Simulation summary

Crystal & Space group & Functional & Enthalpy of formation [eV/atom] \\
\hline
TlY2Pa3O12 & P-3m1 & DFT (r2SCAN) & -3.53 \\
RuF2I2 & Cmmm & r2SCAN+rVV10 & -1.23 \\